## Nb2TeSe2O13 (C2), (001) surface
r²SCAN+rVV10 results
depth of the valence band maximum below the vacuum level in semilocal DFT: 8.96 eV
surface EA (semi-local DFT): 5.88 eV

## InSbO4 (P21/c), (011) surface
r²SCAN+rVV10 results
depth of the valence band maximum below the vacuum level in semilocal DFT: 8.08 eV
surface EA (semi-local DFT): 6.36 eV

## ordered ZnPSe$_{0.5}$S$_{2.5}$ (P2$_1$/m), (001) face, against: water
r²SCAN+rVV10 results
depth of the valence band maximum below the vacuum level in semilocal DFT: 6.06 eV
surface EA (semi-local DFT): 3.66 eV

## TaLuO$_4$ (I4$_1$/a), (112) face, against: SiC
r2SCAN results
depth of the valence band maximum below the vacuum level in semilocal DFT: 7.95 eV
surface EA (semi-local DFT): 3.08 eV

## Sb$_2$Te$_5$O$_{16}$F$_8$ (P$\bar{1}$), (001) face
r²SCAN+rVV10 results
depth of the valence band maximum below the vacuum level in semilocal DFT: 10.43 eV
surface EA (semi-local DFT): 8.07 eV

## Al$_3$AsSe$_3$ (Cm), (010) face
r²SCAN+rVV10 results
depth of the valence band maximum below the vacuum level in semilocal DFT: 5.46 eV
surface EA (semi-local DFT): 3.97 eV

## chalcopyrite AlCuS$_2$ (I$\bar{4}$2d), (110) face, atoms: as cut
r2SCAN results
depth of the valence band maximum below the vacuum level in semilocal DFT: 4.95 eV
surface EA (semi-local DFT): 2.70 eV

## PdSiI4 (I-4), (101) surface
r²SCAN+rVV10 results
depth of the valence band maximum below the vacuum level in semilocal DFT: 4.80 eV
surface EA (semi-local DFT): 3.65 eV

## SnGeO$_3$ (R$\bar{3}$), (0001) face
r²SCAN+rVV10 results
depth of the valence band maximum below the vacuum level in semilocal DFT: 5.06 eV
surface EA (semi-local DFT): 2.62 eV

## LiRbO (P4/nmm), (001) face, atoms: as cut
r²SCAN+rVV10 results
depth of the valence band maximum below the vacuum level in semilocal DFT: 1.40 eV
surface EA (semi-local DFT): -2.29 eV

## Pb2SnClF5 (P4mm), (110) surface
r²SCAN+rVV10 results
depth of the valence band maximum below the vacuum level in semilocal DFT: 6.53 eV
surface EA (semi-local DFT): 3.38 eV

## UB$_2$O$_6$ (C2/c), (001) face
r²SCAN+rVV10 results
depth of the valence band maximum below the vacuum level in semilocal DFT: 8.25 eV
surface EA (semi-local DFT): 5.36 eV

## BiKO$_2$ (C2/c), (010) face
r²SCAN+rVV10 results
depth of the valence band maximum below the vacuum level in semilocal DFT: 3.93 eV
surface EA (semi-local DFT): 1.90 eV